DFT results

With DFT-r2SCAN, we obtain for LuMn2Ge2 (space group I4/mmm, tetragonal) a net magnetization of 0.00 μB per atom.
With DFT-HSE06, we obtain for BaNiPaS3 (space group Cmcm, orthorhombic) a maximum absolute site-projected moment within Pa spheres of 0.69 Bohr magnetons.
With DFT-r2SCAN, we obtain for SrLaPd2As2 (space group P-3m1, trigonal) a shear modulus of elasticity of 36.8 GPa, a Young's modulus E of 96.0 GPa, a Poisson's ratio ν of 0.31, a density ρ of 7.06 g/cm^3, a bulk modulus (K) of 78.6 GPa and a Ranganathan–Ostoja-Starzewski anisotropy index of 0.40.
With DFT-r2SCAN, we obtain for Ba(NH3)(BH4)2 (space group Pnma, orthorhombic) a largest phonon frequency in the Brillouin zone of 3575 1/cm, a highest LO phonon frequency at Γ of 3574 1/cm, a ⟨ω_ph⟩ of 1133 1/cm, a Debye temperature from the mean lattice vibrational frequency of 2174 K, a maximum phonon gap of 997 1/cm and a vibrational zero-point energy of 210.8 meV/atom.
Calculations on MnAsTe4 (space group P2/m, monoclinic) with r²SCAN+rVV10 yield an elastic constant C44 of 17.7 GPa, an elastic constant C55 of 14.7 GPa, an elastic constant C66 of 8.3 GPa, an elastic constant C15 of -5.5 GPa, an elastic constant C25 of -0.1 GPa and an elastic constant C35 of -10.9 GPa.
Calculations on Ta2RhAu (space group P4/mmm) with BLYP yield a density of electronic states g(E) within roughly 0.4 eV on either side of the Fermi level of 0.735 states/eV per atom and an alloy formation enthalpy from the P4/mmm parent compounds TaRh and TaAu of -1.460 meV/atom.
With DFT-r2SCAN, we obtain for Sr3Pd2In9 (space group Immm) an absorptive part of the interband relative permittivity at 0.5 eV of 50, an absorptive part of the interband relative permittivity at 0.75 eV of 56, an absorptive part of the interband relative permittivity at 1 eV of 47, an absorptive part of the interband relative permittivity at 1.25 eV of 37, an absorptive part of the interband relative permittivity at 1.5 eV of 29 and an absorptive part of the interband relative permittivity at 2 eV of 20.
With r²SCAN+rVV10 shifted to the HSE06 gap, we obtain for Fr2LiTlCl6 (space group Fm-3m, cubic) a n(0) of 1.85, an ε_inf of 3.44, a refractive index at a wavelength of 589 nm of 1.91, an Abbe number of 16, an E_onset (direct absorption, α = 1/μm) of 3.05 eV and a computed energy difference ΔE (absorption onset minus band gap) of 0.19 eV.
Calculations on Ba6Pt2AgAu (space group R3, rhombohedral) with DFT-r2SCAN yield a Fermi-level DOS projected onto Ba 5d orbitals (per eV per Ba atom) of 0.46, a Fermi-level DOS projected onto Pt 5d orbitals (per eV per Pt atom) of 0.046, a Fermi-level DOS projected onto Ag 4d orbitals (per eV per Ag atom) of 0.010 and a Fermi-level DOS projected onto Au 5d orbitals (per eV per Au atom) of 0.014.
Calculations on KMnInF6 (space group P-31c, trigonal) with r²SCAN+U yield a fluorine electric field gradient (V_zz) of 6.36 ×10²¹ V/m² and an EFG asymmetry parameter η at the F site of 0.74.
Calculations on Fe5Rh4Ir (space group P4/mmm, tetragonal) with DFT-r2SCAN yield a magnetization of 1.92 T and a spin polarisation P(E_F) of -82 %.
Calculations on La2RuZn (space group Amm2, orthorhombic) with DFT-r2SCAN yield a worst-axis ρ_0λ of 28.3 ×10⁻¹⁶ Ω m².
Calculations on U2Ni2In (space group P4/mbm, tetragonal) with DFT-r2SCAN yield an In 5s electron count per atom (filled states) of 1.0, an occupied In 5s band centre relative to E_F of -5.77 eV, an In 5p electron count per atom (filled states) of 1.9 and an occupied In 5p band centre relative to E_F of -2.29 eV.
Calculations on HfZrS6 (space group Pm) with r²SCAN+rVV10 yield a root-mean-square displacement of sulfur atoms along a at 298 K of 0.092 angstrom, a root-mean-square displacement of sulfur atoms along b at 298 K of 0.094 angstrom and an rms displacement of S along c at 298 K of 0.100 angstrom.
Calculations on HfZrSnO6 (space group P3m1, trigonal) with HSEsol yield a computed band gap E_g of 4.16 eV.
With DFT-HSE06, we obtain for ordered Sn0.5Ge1.5C (space group P3m1, trigonal) (+0.8% biaxial strain in the (0001) plane) a volume of 17.1 Å³ per atom.
With r²SCAN with HSE06 band edges, we obtain for Ba3V on amorphous HfO2 (remark: a learned potential made the glass; doubtful) a p-type Schottky barrier height of 4.628 eV.
With DFT-r2SCAN, we obtain for Ca4Ag2Ga (space group R-3m, rhombohedral) a computed band gap E_g of 0.00 eV.
With DFT-r2SCAN, we obtain for SrNiIn (space group C2/m, monoclinic) a worst-axis ρ_0λ of 51.8 ×10⁻¹⁶ Ω m².
With r²SCAN+U, scaled to measurement, we obtain for Ca3Ga3NbSi2O14 (space group P321) a r2SCAN+U-derived photon energy of Mn(II) emission of 2.10 eV.
With r²SCAN+rVV10, we obtain for C7H9NOS (space group P2_1/c, monoclinic) an abs(C_Q) for N of 3.92 MHz, a highest pure quadrupole resonance frequency of nitrogen of 3.50 MHz, a sulfur electric field gradient (V_zz) of -21.2 ×10²¹ V/m², an EFG asymmetry parameter η at the S site of 0.25, an abs(C_Q) for S of 35.5 MHz and a highest pure quadrupole resonance frequency of sulfur of 18.0 MHz.
With r²SCAN+rVV10, we obtain for gold tribromide (space group P2_1/c, monoclinic) a nearest-neighbour bond length d(Au–Br) of 2.42 angstrom.
With DFT-HSE06, we obtain for a hydrogen-site vacancy (V_H) in HTeO3 (space group Pna2_1, orthorhombic) (site 4a at 0.25 0.39 0.2) (remark: From another starting structure this defect rearranged the whole cell, so a lower form exists, its energies are upper limits, and its levels may be wrong) a transition level ε(+/0) measured from the VBM of 0.70 eV, a transition level ε(+/0) measured down from the CBM of 3.27 eV, a transition level ε(0/-) measured from the VBM of 0.80 eV and a transition level ε(0/-) measured down from the CBM of 3.16 eV.
Calculations on ZnBAlS4 (space group I-4) with DFT (LDA) yield a computed direct gap E_g,dir of 3.113 eV.
Calculations on InSb3S6 (space group P2_1/m, monoclinic) with HSE06 + SOC yield a thermoelectric power of the undoped crystal along its lowest-resistivity direction at 900 K of -596 μV K⁻¹ and an intrinsic thermopower along the second most conductive direction at 900 K of 804 μV K⁻¹.
With DFT-r2SCAN, we obtain for MgV4S8 (space group F-43m, cubic) a formation energy relative to the convex hull of 11 meV/atom, a cohesive energy (E_coh) of 4.60 eV/atom and a density ρ of 3.35 g/cm^3.
Calculations on CuGaTeSe (space group I2_12_12_1, orthorhombic) with r²SCAN+rVV10 yield a formation energy relative to the convex hull of 24 meV/atom, a cohesive energy (E_coh) of 3.51 eV/atom, a density ρ of 5.84 g/cm^3 and a spin-orbit-corrected formation energy per atom of -0.411 eV/atom.
Calculations on Sc2Rh3O8 (space group C2/m, monoclinic) with DFT-r2SCAN yield an E_f of -1.98 eV/atom.
Calculations on Ba3MgTiWO9 (space group P6_3mc, hexagonal) with DFT-r2SCAN yield an ε_inf of 4.14, an ionic permittivity of 16.3, a n of 2.03, a birefringence magnitude of 0.014, a reflectivity below the band gap of 0.116 and an electronic polarizability α_e of 25.2 Å³ per formula unit.
Calculations on cobalt digermanide (space group Cmce, orthorhombic) with DFT-r2SCAN yield a nearest-neighbour bond length d(Co–Ge) of 2.44 angstrom.
Calculations on TlDySe2 (space group R-3m, rhombohedral) with DFT-HSE06 (remark: without spin-orbit coupling) yield an assured electron complexity factor (HSE06) of 6.9, an assured electron density-of-states effective mass (HSE06) of 2.38 m_0 and a smallest HSE06 direct gap between the first and second conduction bands near the band edge (up to 5 eV) of 0.01 eV.
With r²SCAN+rVV10, we obtain for Rb2TlHgCl5 (space group Cmcm, orthorhombic) a Rb 4p electron count per atom (filled states) of 6.0, an occupied Rb 4p band center relative to the valence band maximum of -9.79 eV, a Tl 6s electron count per atom (filled states) of 1.9, an occupied Tl 6s band center relative to the valence band maximum of -3.64 eV, a Tl 6p electron count per atom (filled states) of 0.9 and a Hg 5d electron count per atom (filled states) of 10.